Calculations on BaRe2P2 in I4/mmm with PBEsol, harmonic, at constant volume yield a constant-volume heat capacity at 298 K (PBEsol, harmonic approximation) of 113.0 J/(mol K).